DFT results

With r2SCAN meta-GGA, we obtain for MoNi$_{4}$Pd$_{2}$Zn (P-4m2, tetragonal) a cell volume V (Z = 1) of 99.81 Å³.